Within r²SCAN with HSE06 band edges, a native O interstitial in zircon-type ScAsO4 (Δμ at the growth limit of lowest defect ΔH_f) (remark: further charges may be stable) is found to have a ΔE_f(q = -2) with the Fermi energy at the VBM of 9.32 eV.
Si on Al's site in RbAlSiO4 in Pna21 (in the growth that favours it most) was studied in r²SCAN with HSE06 band edges (remark: further charges may be stable), where its ΔE_f(q = +1) with the Fermi energy at the VBM equals -4.44 eV and its ΔE_f(q = -1) with the Fermi energy at the VBM equals 7.77 eV.
A substitutional N impurity at the O site in Ag4SiO4 in P42/n, no. 86 (reservoirs: phases into which the host would decompose) was studied in r²SCAN with HSE06 band edges (remark: further charges may be stable), where its ΔE_f(q = 0) with the Fermi energy at the VBM equals 4.50 eV and its ΔE_f(q = -1) with the Fermi energy at the VBM equals 5.78 eV.
A substitutional Zn impurity at the Ga site in MgGa4O7 in C2/c, no. 15 (Wyckoff position 8f (0.12, 0.44, 0.71), at the chemical potential limit most favorable to the defect) was studied in r²SCAN with HSE06 band edges, where its ΔE_f(q = +1) with the Fermi energy at the VBM equals 1.85 eV, its ΔE_f(q = 0) with the Fermi energy at the VBM equals 1.89 eV and its ΔE_f(q = -1) with the Fermi energy at the VBM equals 3.55 eV.
A substitutional Cl impurity at the Se site in Na2Se3 in Pnma, no. 62 (4c position, (x, y, z) = (0.25, 0.25, 0.84), growth chemical potentials minimizing the defect's E_form) was studied in r²SCAN with HSE06 band edges (remark: further charges may be stable), where its ΔE_f(q = +1) with the Fermi energy at the VBM equals 0.89 eV and its ΔE_f(q = -1) with the Fermi energy at the VBM equals 1.69 eV.
A substitutional Sn impurity at the Sb site in SrCuSb in P63/mmc, no. 194 (Δμ at the growth limit of lowest defect ΔH_f) was studied in r²SCAN+rVV10 with HSE06 band edges, where its ΔE_f(q = 0) with the Fermi energy at the VBM equals 0.09 eV and its ΔE_f(q = -1) with the Fermi energy at the VBM equals 0.10 eV.
A substitutional Sc impurity at the Mg site in pyrope (Mg3Al2Si3O12) (Δμ at the growth limit of lowest defect ΔH_f) was studied in r²SCAN with HSE06 band edges, where its ΔE_f(q = +1) with the Fermi energy at the VBM equals -4.37 eV and its ΔE_f(q = -1) with the Fermi energy at the VBM equals 8.94 eV.
A substitutional Si impurity at the Al site in Pb2SmAl3O8 in Pn-3m, no. 224 (Δμ at the growth limit of lowest defect ΔH_f) was studied in r²SCAN with HSE06 band edges (remark: further charges may be stable; The perfect crystal gains by a distortion that a defect or a carrier set off in another calculation, so it is probably unstable at 0 K, and these numbers are for the undistorted form), where its ΔE_f(q = +1) with the Fermi energy at the VBM equals -2.76 eV and its ΔE_f(q = -1) with the Fermi energy at the VBM equals 5.21 eV.